With r2SCAN+rVV10, we obtain for C13H9N3O5 (P21, no. 4) an electron effective mass me* at 2° from the (001) normal of 3.8 m0, a me* along b of 9.4 m0 and an effective electron mass at 2° to the a direction of 12 m0.
Calculations on MgSeO4 (I-4) with TASK yield a computed direct gap Eg,dir of 6.516 eV.
Calculations on a Ni2Ge/InGaAs2(001) Schottky junction with DFT-r2SCAN yield an interfacial energy of 0.77 J m⁻².
With DFT-r2SCAN, we obtain for HfPd12Cu6 (R-3, no. 148) a hafnium 5d density of states at the Fermi energy per eV per hafnium atom of 0.28, a palladium 4d density of states at the Fermi energy per eV per palladium atom of 0.42 and a copper 3d density of states at the Fermi energy per eV per copper atom of 0.13.
Calculations on TbPdAs (Pnma, no. 62) with DFT-HSE06 (remark: 4f levels left out) yield a computed electronic band gap of 0.0 eV.
Calculations on Ga vacancy in SrGa12O19 (P63/mmc) (site 2a at 0 0 0, in the growth that favours it most) with r2SCAN with HSE06 band edges (remark: further charges may be stable; By its imaginary polar vibration the perfect crystal would distort at 0 K, and these numbers are for the undistorted form) yield an energy of defect formation with the Fermi level at the gap centre of 3.02 eV.
With DFT-PBEsol, we obtain for C2Si3 (C2/m, no. 12) an electronic density of states near the Fermi level (within about 0.2 eV) of 0.125 states/eV per atom.
Calculations on Y12Co5Te (Immm, no. 71) with DFT-r2SCAN yield an yttrium 4d density of states at the Fermi energy per eV per yttrium atom of 0.48, a cobalt 3d density of states at the Fermi energy per eV per cobalt atom of 0.42, a tellurium 5s density of states at the Fermi energy per eV per tellurium atom of 0.043 and a tellurium 5p density of states at the Fermi energy per eV per tellurium atom of 0.10.
With DFT-r2SCAN, we obtain for La2NiSn3 (Cm) an elastic tensor component C11 of 111 GPa, an elastic tensor component C12 of 52.7 GPa, an elastic tensor component C13 of 30.1 GPa, an elastic tensor component C22 of 122 GPa, an elastic tensor component C23 of 50.6 GPa and an elastic tensor component C33 of 109 GPa.
Experiment gives Cu on Al2O3 a work of adhesion of 0.49 J/m² (liquid metal, at metal's melting point). Calculations on the corundum-structured Al2O3(01−12)–Cu(111) interface with r2SCAN+rVV10 (remark: this method failed a lab check: a work of adhesion's change between two substrates) yield a work of separation W_sep of 1.15 J m⁻², a work of adhesion (capped at twice the metal surface energy) of 1.15 J m⁻² and a Young's contact angle of 112 °.
Calculations on Pd3Au (Imm2, no. 44) with DFT-r2SCAN yield a density of states at the Fermi level with spin-orbit coupling of 1.19 per eV per atom.
Calculations on PbCd3SSe3 (P3m1, no. 156) with DFT-HSE06 yield an electron band mass of 0.29 m0.
Calculations on Ba3Pt2Ag2Zn4 (P-3m1, no. 164) with DFT-r2SCAN yield a real part of the dielectric constant at a wavelength of 633 nm of -4.8 and an optical dielectric constant (imaginary part, 633 nm) of 16.
With DFT-PBEsol, we obtain for InCrO2 (C2/m) (+0.75% biaxial strain in the (010) plane) a volume of 13 Å^3/atom.
Calculations on BaMg2P2O8 (P-3) with HSE06+BSE yield an Eb^exc of the direct-exciton ground state of 1.177 eV and a refractive index at 589 nm including excitonic effects of 1.632.
With r2SCAN+rVV10, we obtain for ZnBeTe2 (Cm, no. 8) an elastic tensor component C11 of 111 GPa, an elastic tensor component C12 of 24.9 GPa, an elastic tensor component C13 of 33.0 GPa, an elastic tensor component C22 of 104 GPa, an elastic tensor component C23 of 38.3 GPa and an elastic tensor component C33 of 100 GPa.
With r2SCAN+rVV10, we obtain for R-3m Bi2GeTe4(0001) on P21/c TaON(100) a work of separation W_sep of 0.296 J m⁻², a shortest interfacial contact distance of 3.03 angstrom and an interface dipole of -0.368 eV.
With DFT-r2SCAN, we obtain for NaLuSe2 (R-3m, no. 166) a lowest zone-centre optic mode frequency (negative when imaginary) of 109.9 cm-1.
Calculations on RbMgN3O6 (R3) with DFT-PBEsol yield a static dielectric constant of 7.
Calculations on the Fddd RuAl2(001)/Pnma BaCl2(001) heterojunction with r2SCAN+rVV10 with HSE06 band edges yield a valence band offset of RuAl2 with respect to BaCl2 of 3.89 eV and a conduction band offset of RuAl2 with respect to BaCl2 of -1.77 eV.
Calculations on the 193Ir nuclear gamma resonance (NGR) spectrum of ThIrGa (P-62m, no. 189) with DFT-r2SCAN yield a site-averaged isomer shift δIS (rel. to Ir metal) of 1.56 mm/s.
With rVV10, we obtain for Ga3Al3Te2SeS3 (P31m, no. 157) a direction-averaged hole mass mh (harmonic mean) of 0.497 m0, a VRH shear modulus G of 15.80 GPa, a modulus of elasticity (Hill average) of 40.32 GPa, a highest zone-center phonon frequency of the computed cell of 386.5 cm-1, an enthalpy of mixing ΔH_mix from the P3m1 end members GaAlTeS and GaAlSeS of -1.246 meV per atom and a VRH Poisson's ratio of 0.276.
Calculations on Ti7NiC5 (Cmcm) with DFT-r2SCAN yield a titanium 3d density of states at the Fermi energy per eV per titanium atom of 0.38, a nickel 3d density of states at the Fermi energy per eV per nickel atom of 0.33 and a carbon 2p density of states at the Fermi energy per eV per carbon atom of 0.064.
With r2SCAN+rVV10 with HSE06 band edges, we obtain for the ZnTiO3(0001)–Rh(001) interface an n-type Schottky barrier of 2.02 eV.